Calculated properties

AlGa2In3P4Sb2 in Cm by hybrid DFT (HSE06) (remark: doubtful: it includes the strain energy of another functional's geometry) -> mixing enthalpy with respect to Cm In5AlP4Sb2 and Cm Ga5AlP4Sb2 24.20 meV atom⁻¹